r2SCAN meta-GGA run on WRuPd (Cmcm) finished: wavelength at the reflectance minimum = 460 nm, reflectivity at the bottom of the spectral dip = 58 %
r2SCAN meta-GGA run on BiSc4N3 (P63/mmc) finished: wavelength at the reflectance minimum = 420 nm, reflectivity at the bottom of the spectral dip = 20 %
r2SCAN meta-GGA run on CaLaCuZn (F-43m) finished: wavelength at the reflectance minimum = 590 nm, reflectivity at the bottom of the spectral dip = 49 %
r2SCAN meta-GGA run on SrNi2Ir3 (P6/mmm) finished: wavelength at the reflectance minimum = 650 nm, reflectivity at the bottom of the spectral dip = 65 %
r2SCAN meta-GGA run on La2Au4Al3Si (P-4m2) finished: wavelength at the reflectance minimum = 630 nm, reflectivity at the bottom of the spectral dip = 50 %
r2SCAN meta-GGA run on CePrN2 (R-3m) finished: wavelength at the reflectance minimum = 520 nm, reflectivity at the bottom of the spectral dip = 22 %
r2SCAN meta-GGA run on ZrCrAs2 (P-3m1) finished: wavelength at the reflectance minimum = 570 nm, reflectivity at the bottom of the spectral dip = 39 %
r2SCAN meta-GGA run on SrAuZn2Ga (Imm2) finished: wavelength at the reflectance minimum = 580 nm, reflectivity at the bottom of the spectral dip = 66 %
r2SCAN meta-GGA run on MnGaGe (P4/nmm) finished: wavelength at the reflectance minimum = 570 nm, reflectivity at the bottom of the spectral dip = 49 %
r2SCAN meta-GGA run on Y3RhIr2Al2Sn (Amm2) finished: wavelength at the reflectance minimum = 600 nm, reflectivity at the bottom of the spectral dip = 44 %
r2SCAN meta-GGA run on Sc2RhAu6 (C2/m) finished: wavelength at the reflectance minimum = 400 nm, reflectivity at the bottom of the spectral dip = 47 %